## TiTa3Ni2 in #42
r2SCAN results
volume of the unit cell: 365.3 Å³
number of atoms in the cell: 24

## Ca2NiRh4As3 in #115
r2SCAN results
volume of the unit cell (Z = 1): 172.5 Å³
volume per atom: 17.25 Å³

## Mn2CuZn in P4/mmm
PET-OMat-S (machine-learned potential) results
remark: not the ground state
volume of the unit cell: 53.76 Å³
number of atoms in the cell: 4

## 2H-CuInO2
MACE-MPA-0 (machine-learned potential) results
volume of the unit cell: 115.2 Å³
number of formula units Z: 2
volume per atom: 14.40 Å³

## B2 AuZn in #221
CHGNet 0.3.0 (machine-learned potential) results
volume of the unit cell (Z = 1): 32.59 Å³
volume per atom: 16.30 Å³

## La2PdIn8 in P4/mmm
r2SCAN results
volume of the unit cell: 280.8 Å³
number of formula units Z: 1

## C7H8N4Te in P21
r2SCAN+D3(BJ) results
volume of the unit cell: 440.4 Å³
number of formula units Z: 2

## HoCo4Ni in #187
r2SCAN results
volume of the unit cell: 81.12 Å³
number of formula units Z: 1
volume per atom: 13.52 Å³

## hexagonal CrSi2
PBE results
volume of the unit cell (9 atoms): 107.0 Å³

## ZrFe3 in P63/mmc
r2SCAN results
volume of the unit cell (Z = 6): 342.2 Å³

## InGaS2 in P4/mmm
PBE results
volume of the unit cell: 83.50 Å³
number of atoms in the cell: 4

## Mg2NbPd3 in #123
PBEsol results
volume of the unit cell: 93.12 Å³
number of atoms in the cell: 6
volume per atom: 15.52 Å³